Calculated properties

Calculations on LaNiP (space group P6_3/mmc) with r²SCAN yield a total magnetic moment of 0.00 μB per formula unit. Calculations on BaHgOSe (space group P6_3mc) with r2SCAN+rVV10 yield a magnetic moment of 0.00 μB/formula unit. With GGA-PBEsol, we obtain for FeNi4Pt (space group P2/m) (remark: another spin order may be lower) a magnetic moment of 5.94 μB/formula unit. With r2SCAN+U, we obtain for Al3O12V5 (space group P1) a net magnetic moment per formula unit of 0.00 μB. With r²SCAN, we obtain for GdNi4Sn (space group Cmmm) (remark: another spin order may be lower) a net magnetic moment of 7.04 μB/formula unit. With r2SCAN+rVV10, we obtain for As2CCa2Sc2 (space group I4/mmm) a total magnetic moment of 0.00 μB per formula unit. With r2SCAN+rVV10, we obtain for In2IrLi (space group Fm-3m) a total spin moment per formula unit of 0.00 μB. Calculations on CdLaNi (space group Cmcm) with r²SCAN yield a total spin moment of 0.00 μB/formula unit.